DFT results

Compound	Symmetry	Case	Theory	Remark	Result
K3CeBi2Te6	C2/m, monoclinic	-	r2SCAN+rVV10 shifted to the HSE06 gap	-	RI (λ = 589 nm, ⊥ ab plane) 2.66; refractive index nb at 589 nm 2.96; refractive index n along [100] at λ = 589 nm 2.97
ordered Ca3BiAs0.5P0.5	P2_1/c, monoclinic	V_{P}	r2SCAN+rVV10 with HSE06 band edges	-	ε(2+/+) − Ev 0.54 eV; Ec − ε(2+/+) 0.82 eV; ε(+/0) − Ev 1.36 eV; Ec − ε(+/0) 0.01 eV
SrCu2Zn3	Cmcm, orthorhombic	-	DFT-r2SCAN	-	shear modulus G 29.8 GPa; E-modulus 78.5 GPa; Poisson ratio (ν) 0.32; mass per unit volume 6.45 g/cm3; bulk modulus under hydrostatic loading 70.4 GPa; universal anisotropy index (5G_V/GR + KV/KR − 6) 0.51
c-silicon	-	Al_{Si}-Ge_{Si} associate	DFT-HSE06	-	net spin moment at charge -1 0 μB
CaCuP	P63/mmc	-	r2SCAN+SOC	The undoped crystal's own electrons and holes change the coefficient by 10 μV/K or more up to 10¹⁹ per cm³ at 300 K, up to 10²⁰ at 600 K and up to 10²⁰ at 900 K, and the second set's often at heavier doping and lower temperature too. Those values hang on the overlap, and on giving electrons and holes the same relaxation time. r2SCAN can close a real gap. HSE06 gives these bands a gap of 0.40 eV	Seebeck coefficient along a at zero doping and T = 300 K 30 μV/K; Seebeck coefficient along a at zero doping and T = 600 K 42 μV/K; Seebeck coefficient along a at zero doping and T = 900 K 48 μV/K; Seebeck tensor component Scc at 300 K without doping -106 μV/K; Seebeck tensor component Scc at 600 K without doping -125 μV/K; Seebeck tensor component Scc at 900 K without doping -146 μV/K
alpha-scandium oxyhydroxide	-	-	r2SCAN+rVV10	-	V/N 9.8 Å³/atom
FrNb3O8	Cmcm, orthorhombic	-	DFT-r2SCAN	-	formation energy -2.84 eV atom⁻¹
ordered Cs1.5RbK0.5As	P3m1, trigonal	-	r2SCAN+rVV10	-	mn* parallel to the (001) plane 0.21 m_e; electron mass parallel to the c-axis 0.18 m_e
Mg3Ta3W2Au4	P4mm, tetragonal	-	DFT-r2SCAN	-	shear modulus G 58 GPa; E-modulus 152 GPa
ZrCu2As2	P-3m1	-	DFT-r2SCAN	-	⟨V_Bader⟩(Zr) 14.3 Å^3; ⟨V_Bader⟩(Cu) 13.4 Å^3; ⟨V_Bader⟩(As) 22.3 Å^3
Zr4CuP	P4/mcc, tetragonal	-	DFT-r2SCAN	-	average on-site force constant of Zr 131 N/m; average on-site force constant of Cu 96 N/m; average on-site force constant of P 133 N/m
Ag2CdSiSe4	I-42m, tetragonal	-	r2SCAN+rVV10	-	bulk modulus B 58 GPa
CsCl-type iron monoaluminide	-	-	DFT (LDA)	-	net magnetization 0.32 Bohr magnetons per atom
Pd3CuAs	P2_1/m, monoclinic	-	DFT-r2SCAN	-	Fermi-level density of states 0.35 per eV per atom
cubic BN (111)B grown on orthorhombic PbCl2 (001)	-	-	r2SCAN+rVV10	-	work per unit area to separate the interface into two free surfaces 0.76 J m-2; shortest interatomic distance across the interface 1.82 Å; interfacial dipole 1.02 eV
NaLaBr4	P2/c, monoclinic	-	r2SCAN+rVV10	-	electron density-of-states effective mass 31 m_e; Nc at 300 K 4.3e+21 cm^-3; gap to the next-higher conduction band 0.00 eV; mh* 4.0 m_e; mh* (DOS) 8.2 m_e; valence band effective density of states Nv at 300 K 5.9e+20 cm^-3
Y5Si3C	P63/mcm	-	DFT-r2SCAN	-	ε2^inter(0.5 eV) 25; ε2^inter(0.75 eV) 17; ε2^inter(1 eV) 26; ε2^inter(1.25 eV) 25; ε2^inter(1.5 eV) 14; ε2^inter(2 eV) 13
SrPt3Sn2	P6/mmm, hexagonal	-	DFT-HSE06	-	formation energy -0.77 eV atom⁻¹
Mg2MnTe3	Cc, monoclinic	-	r2SCAN+rVV10	-	stiffness coefficient c11 60.4 GPa; stiffness coefficient c12 31.7 GPa; stiffness coefficient c13 28.1 GPa; stiffness coefficient c22 60.3 GPa; stiffness coefficient c23 28.0 GPa; stiffness coefficient c33 63.4 GPa
cubic Li2O (111) grown on trigonal SiO2 (10-10)	-	-	r2SCAN+rVV10	-	shortest interatomic distance across the interface 1.61 Å
MgNi2O3	I4/mmm, tetragonal	-	DFT-r2SCAN	-	shear modulus G 114 GPa; E-modulus 287 GPa
amorphous Co66B22Ta12	-	-	DFT-r2SCAN	a learned potential made the glass	harmonic lattice specific heat CV at 100 K 0.181 J g⁻¹ K⁻¹; harmonic lattice specific heat CV at 150 K 0.251 J g⁻¹ K⁻¹; harmonic lattice specific heat CV at 200 K 0.293 J g⁻¹ K⁻¹; harmonic lattice specific heat CV at 250 K 0.321 J g⁻¹ K⁻¹; harmonic lattice specific heat CV at 300 K 0.339 J g⁻¹ K⁻¹; harmonic lattice specific heat CV at 400 K 0.361 J g⁻¹ K⁻¹
Na10SrSi12	I-43m, cubic	-	DFT-r2SCAN	-	formation energy relative to the convex hull 61 meV/atom; crystal binding energy relative to isolated atoms 3.04 eV atom⁻¹; mass per unit volume 2.04 g/cm3
potassium pentavanadate	P31m, trigonal	-	DFT-r2SCAN	-	bulk modulus B 44 GPa